We ran LDA on gallium at a substitutional site in Si-III (on 1 of 64 sublattice sites) and found that its calculated gap between filled and empty levels is 0.000 eV. We ran TPSS on a neutral rhenium vacancy in ReSSe (I-4m2) (calculated in a cell of 24 atoms) and found that its calculated gap between filled and empty levels is 0.000 eV. When Se substituting for As (next to 3 Al and 1 In) in In5Al3As2Sb6 (Pm) (1 in 4) is calculated with GGA-PBEsol, the calculated gap between filled and empty levels is 0.000 eV. We ran rSCAN on a neutral phosphorus vacancy (site 2 of 4) in Ga3Al3N2P4 (Pm) (calculated in a cell of 24 atoms) and found that its calculated gap between filled and empty levels is 0.000 eV. We ran vdW-DF3-opt2 on In substituting for Sn (site 2 of 5) in Sn5Ge8Si (Cm) (1 in 15) and found that its calculated gap between filled and empty levels is 0.000 eV. When a hafnium atom occupying an iron lattice site in FeGa3 (P4_2/mnm) (on 1 of 8 sublattice sites) is calculated with GGA-PBEsol, the calculated gap between filled and empty levels is 0.041 eV.